BiCsHSc in P3m1, #156 | PET-MAD-S 1.6 (machine-learned potential) | cell volume V (4 atoms) 137.6 Å³